Computed values

r²SCAN run on AlScY₂ (Imm2) (remark: metallic, and in good metals electrons carry most of the heat) finished: Pugh's ratio B/G = 1.43, longitudinal acoustic velocity = 5.18 km/s, transverse sound velocity = 3.12 km/s, mean acoustic wave velocity = 3.45 km/s, Debye temp. = 345 K, κ_min = 0.72 W/(m·K)
r2SCAN+U run on MgMnO₇P₂ (C2) finished: Pugh's ratio B/G = 2.13, longitudinal acoustic velocity = 7.68 km/s, transverse sound velocity = 4.12 km/s, mean acoustic wave velocity = 4.61 km/s, Debye temp. = 616 K, κ_min = 1.8 W/(m·K)
r²SCAN run on Fe₂Pd₅Pt₂ (C2/m) (remark: metallic, and in good metals electrons carry most of the heat) finished: Pugh's ratio B/G = 2.97, longitudinal acoustic velocity = 4.69 km/s, transverse sound velocity = 2.26 km/s, mean acoustic wave velocity = 2.54 km/s, Debye temp. = 310 K, κ_min = 0.86 W/(m·K)
r2SCAN+rVV10 run on SiTe₃Y₄ (Cmmm) (remark: metallic, and in good metals electrons carry most of the heat) finished: Pugh's ratio B/G = 1.66, longitudinal acoustic velocity = 4.60 km/s, transverse sound velocity = 2.66 km/s, mean acoustic wave velocity = 2.95 km/s, Debye temp. = 289 K, κ_min = 0.60 W/(m·K)
r²SCAN run on Al₂AuNi₃ (P4/mmm) (remark: metallic, and in good metals electrons carry most of the heat) finished: Pugh's ratio B/G = 3.03, longitudinal acoustic velocity = 5.22 km/s, transverse sound velocity = 2.50 km/s, mean acoustic wave velocity = 2.81 km/s, Debye temp. = 361 K, κ_min = 1.1 W/(m·K)
r²SCAN run on LiN₄Sr₂Tc (P2₁/m) finished: Pugh's ratio B/G = 1.83, longitudinal acoustic velocity = 5.47 km/s, transverse sound velocity = 3.08 km/s, mean acoustic wave velocity = 3.42 km/s, Debye temp. = 416 K, κ_min = 1.1 W/(m·K)
r²SCAN run on Au₂GeLa₂Sn (P3m1) (remark: metallic, and in good metals electrons carry most of the heat) finished: Pugh's ratio B/G = 2.10, longitudinal acoustic velocity = 3.67 km/s, transverse sound velocity = 1.98 km/s, mean acoustic wave velocity = 2.21 km/s, Debye temp. = 224 K, κ_min = 0.49 W/(m·K)
r2SCAN+rVV10 run on Hg₂Se₃Zn (Cc) finished: Pugh's ratio B/G = 3.37, longitudinal acoustic velocity = 3.31 km/s, transverse sound velocity = 1.53 km/s, mean acoustic wave velocity = 1.72 km/s, Debye temp. = 172 K, κ_min = 0.40 W/(m·K)
r²SCAN run on CCl₂Eu₂N₂ (C2/m) finished: Pugh's ratio B/G = 2.48, longitudinal acoustic velocity = 3.92 km/s, transverse sound velocity = 2.01 km/s, mean acoustic wave velocity = 2.25 km/s, Debye temp. = 245 K, κ_min = 0.59 W/(m·K)
r2SCAN+rVV10 run on NSr₃Zn (Pm-3m) (remark: metallic, and in good metals electrons carry most of the heat) finished: Pugh's ratio B/G = 1.23, longitudinal acoustic velocity = 4.60 km/s, transverse sound velocity = 2.88 km/s, mean acoustic wave velocity = 3.17 km/s, Debye temp. = 309 K, κ_min = 0.62 W/(m·K)
r²SCAN run on Ir₃Lu₅ (P6₃/mcm) (remark: metallic, and in good metals electrons carry most of the heat) finished: Pugh's ratio B/G = 2.82, longitudinal acoustic velocity = 3.32 km/s, transverse sound velocity = 1.63 km/s, mean acoustic wave velocity = 1.83 km/s, Debye temp. = 196 K, κ_min = 0.47 W/(m·K)
r²SCAN run on Cu₆GaZn₃ (P2₁/m) (remark: metallic, and in good metals electrons carry most of the heat) finished: Pugh's ratio B/G = 3.12, longitudinal acoustic velocity = 4.77 km/s, transverse sound velocity = 2.26 km/s, mean acoustic wave velocity = 2.54 km/s, Debye temp. = 328 K, κ_min = 0.97 W/(m·K)
r²SCAN run on Al₃Pt₂Y (P6/mmm) (remark: metallic, and in good metals electrons carry most of the heat) finished: Pugh's ratio B/G = 2.01, longitudinal acoustic velocity = 5.19 km/s, transverse sound velocity = 2.84 km/s, mean acoustic wave velocity = 3.17 km/s, Debye temp. = 363 K, κ_min = 0.89 W/(m·K)
r²SCAN run on Au₄La₃Y (P4/mmm) (remark: metallic, and in good metals electrons carry most of the heat) finished: Pugh's ratio B/G = 3.51, longitudinal acoustic velocity = 3.19 km/s, transverse sound velocity = 1.45 km/s, mean acoustic wave velocity = 1.63 km/s, Debye temp. = 165 K, κ_min = 0.39 W/(m·K)
r²SCAN run on BaCuO₂ (R-3m) finished: Pugh's ratio B/G = 4.64, longitudinal acoustic velocity = 3.90 km/s, transverse sound velocity = 1.60 km/s, mean acoustic wave velocity = 1.81 km/s, Debye temp. = 192 K, κ_min = 0.50 W/(m·K)
r²SCAN run on ScTi3 (P63/mmc) (remark: metallic, and in good metals electrons carry most of the heat) finished: Pugh's ratio B/G = 1.96, longitudinal acoustic velocity = 5.97 km/s, transverse sound velocity = 3.29 km/s, mean acoustic wave velocity = 3.66 km/s, Debye temp. = 410 K, κ_min = 0.99 W/(m·K)